First-principles data

* K2MnHfSe4 (space group P2/m): r2SCAN+rVV10 cell volume V 203.6 Å³, number of atoms in the cell 8, volume per atom 25.45 Å³
* L12 Pd$_{3}$Sn (space group #221): DFT (LDA) conventional cell volume (Z = 1) 61.49 Å³
* SrZn$_{5}$Ga$_{7}$ (space group #44): DFT (r2SCAN) unit cell volume (Z = 2) 457.1 Å³
* Ta$_{3}$Mo$_{2}$CN$_{4}$ (space group #156): DFT (PBEsol) unit cell volume (10 atoms) 104.3 Å³
* Nb$_{10}$Co$_{2}$Pt$_{3}$ (space group #58): DFT (r2SCAN) unit cell volume (30 atoms) 492.6 Å³
* Nb9O21(AsO4) (space group I-4): DFT (r2SCAN) conventional cell volume (Z = 2) 947.8 Å³, volume per atom 13.54 Å³
* ordered GaP$_{0.5}$As$_{0.5}$ (space group #156): PET-OMAD-S (machine-learned potential) unit cell volume (4 atoms) 85.43 Å³, volume per atom 21.36 Å³
* NbSbO$_{4}$ (space group #33): BLYP unit cell volume 358.1 Å³, number of atoms in the cell 24
* MnO (space group Cmc21): HSEsol (remark: doubtful: it relaxed to a cell whose proportions differ from the given one's by over 8%) conventional cell volume 102.1 Å³, number of formula units Z 4, volume per atom 12.76 Å³
* lead metastannate (PbSnO$_{3}$) (space group #148): DFT (r2SCAN) cell volume V (hexagonal axes) 522.4 Å³, number of formula units Z 6
* ordered TbTe$_{0.25}$S$_{0.75}$ (space group #194): DFT (r2SCAN) volume of the unit cell 369.8 Å³, number of atoms in the cell 16
* rutile nickel fluoride: DFT (r2SCAN) unit-cell volume 66.36 Å³, number of atoms in the cell 6
* yttrium tantalate (YTaO$_{4}$) (space group #65): DFT (PBEsol) unit cell volume 157.7 Å³, number of formula units Z 2, volume per atom 13.14 Å³
* Rb2AgAuCl5F (space group Fmm2): PBEsol+D3 cell volume (40 atoms) 1019 Å³
* PdCoPt3Ni3 (space group Pmm2): PET-OMat-S (machine-learned potential) unit cell volume (8 atoms) 106.8 Å³
* rock-salt titanium carbide (space group #225): DFT (r2SCAN) cell volume V 81.04 Å³, number of atoms in the cell 8